{"formula": "hexagonal Si3N4(0001)/cubic Si(111) heterointerface", "xc": "r2SCAN+rVV10 with HSE06 band edges", "valence offset (film less substrate) [eV]": -1.97, "conduction offset (film less substrate) [eV]": 2.71, "lab value": "the interface of Si with Si3N4: conduction band offset 2 eV (Si3N4's edge is the higher); the interface of Si with Si3N4 (amorphous): valence band offset 1.95 eV (in size, film, (001) face, face is that of the Si substrate)"}